DFT results

RbNaTl4 [P6/mmm]; r2SCAN; L* (CIELAB colour) 85; CIELAB a* (+ red, − green) -1; CIE b* 11; chroma C* 11
Y4Ni3Si [Pmm2]; r2SCAN; L* (CIELAB colour) 81; CIELAB a* (+ red, − green) -2; CIE b* 7; chroma C* 8
V3CoNi2 [P4/mmm]; r2SCAN; L* (CIELAB colour) 82; CIELAB a* (+ red, − green) 0.00; CIE b* 0.00; chroma C* 0.00
MoPd4 [I4/m]; r2SCAN; L* (CIELAB colour) 88; CIELAB a* (+ red, − green) -2; CIE b* 2; chroma C* 3
CrNiRh2 [I4/mmm]; r2SCAN; L* (CIELAB colour) 85; CIELAB a* (+ red, − green) 1; CIE b* 2; chroma C* 2
La2GaAs [Cmcm]; r²SCAN+rVV10; L* (CIELAB colour) 70; CIELAB a* (+ red, − green) -2; CIE b* 2; chroma C* 3
Y5Ag2Ga2 [Cmce]; r2SCAN; L* (CIELAB colour) 77; CIELAB a* (+ red, − green) 0.00; CIE b* 7; chroma C* 7
CaLa2YSb4 [P2/m]; r²SCAN+rVV10; L* (CIELAB colour) 61; CIELAB a* (+ red, − green) 3; CIE b* -2; chroma C* 4
Fe2Ir [Cmcm]; r2SCAN; L* (CIELAB colour) 77; CIELAB a* (+ red, − green) 2; CIE b* 1; chroma C* 2
IrPd2Zn4 [I4/mmm]; r2SCAN; L* (CIELAB colour) 78; CIELAB a* (+ red, − green) -3; CIE b* 4; chroma C* 4
Pd4Pt5Cu [P4/mmm]; r2SCAN; L* (CIELAB colour) 89; CIELAB a* (+ red, − green) 1; CIE b* 5; chroma C* 5